* orthorhombic CsAu<sub>2</sub>As (Pnma): r²SCAN D<sub>calc</sub> 7.61 g cm⁻³, cohesive energy E<sub>c</sub> 3.06 eV atom⁻¹
* monoclinic LuZnF<sub>5</sub> (Cm): r²SCAN D<sub>calc</sub> 5.84 g cm⁻³, energy relative to competing phases 122 meV per atom, cohesive energy E<sub>c</sub> 4.95 eV atom⁻¹
* KRu(PO4)2 (C2/m): r²SCAN D<sub>calc</sub> 3.29 g cm⁻³, energy relative to competing phases -4 meV per atom, cohesive energy E<sub>c</sub> 5.05 eV atom⁻¹
* monoclinic Cs<sub>8</sub>Hf<sub>4</sub>AsF<sub>21</sub> (Pm): r²SCAN D<sub>calc</sub> 5.15 g cm⁻³, energy relative to competing phases 32 meV per atom, cohesive energy E<sub>c</sub> 5.01 eV atom⁻¹
* rhombohedral CsLaTe<sub>2</sub> (R-3m): r2SCAN+rVV10 D<sub>calc</sub> 5.10 g cm⁻³, energy relative to competing phases -110 meV per atom, cohesive energy E<sub>c</sub> 4.26 eV atom⁻¹
* cubic Ti<sub>3</sub>VC<sub>3</sub>N (Pm-3m): r²SCAN D<sub>calc</sub> 5.28 g cm⁻³, energy relative to competing phases 21 meV per atom, cohesive energy E<sub>c</sub> 6.93 eV atom⁻¹, density of states at the Fermi level 0.35 per eV per atom
* orthorhombic K<sub>4</sub>PdSe<sub>4</sub>S (Pmm2): r2SCAN+rVV10 D<sub>calc</sub> 3.75 g cm⁻³, energy relative to competing phases 31 meV per atom, cohesive energy E<sub>c</sub> 3.18 eV atom⁻¹
* monoclinic CsCoAlF<sub>6</sub> (C2/m): r2SCAN+U D<sub>calc</sub> 4.22 g cm⁻³, energy relative to competing phases -33 meV per atom
* rhombohedral AgBi(CO<sub>3</sub>)<sub>2</sub> (R-3): r²SCAN D<sub>calc</sub> 5.54 g cm⁻³, energy relative to competing phases 28 meV per atom, cohesive energy E<sub>c</sub> 4.97 eV atom⁻¹
* trigonal PbPd<sub>2</sub>O<sub>6</sub> (P-31m): r2SCAN+rVV10 D<sub>calc</sub> 8.16 g cm⁻³, energy relative to competing phases 5 meV per atom, cohesive energy E<sub>c</sub> 3.91 eV atom⁻¹
* cubic diplatinum silicide (Fm-3m): PBE D<sub>calc</sub> 14.69 g cm⁻³, energy relative to competing phases 14 meV per atom, cohesive energy E<sub>c</sub> 5.91 eV atom⁻¹, density of states at the Fermi level 0.71 per eV per atom [measured: Pt2Si (I4/mmm): density 16.268 g/cm³ (X-ray)]
* orthorhombic Rb<sub>2</sub>NiP<sub>2</sub> (Cmcm): r²SCAN D<sub>calc</sub> 3.59 g cm⁻³, energy relative to competing phases -53 meV per atom, cohesive energy E<sub>c</sub> 3.15 eV atom⁻¹
* BaSn2Te2S (Pmn21): r²SCAN D<sub>calc</sub> 5.53 g cm⁻³, cohesive energy E<sub>c</sub> 3.63 eV atom⁻¹
* monoclinic K<sub>2</sub>CoFeO<sub>4</sub> (Pc): r2SCAN+U D<sub>calc</sub> 3.40 g cm⁻³, energy relative to competing phases 20 meV per atom
* orthorhombic CaAg<sub>3</sub>Ga<sub>2</sub> (Imma): r²SCAN D<sub>calc</sub> 7.04 g cm⁻³, cohesive energy E<sub>c</sub> 2.96 eV atom⁻¹, density of states at the Fermi level 0.36 per eV per atom
* Zr2Nb6C7 (P4332): r²SCAN D<sub>calc</sub> 7.28 g cm⁻³, energy relative to competing phases 2 meV per atom, cohesive energy E<sub>c</sub> 7.68 eV atom⁻¹, density of states at the Fermi level 0.26 per eV per atom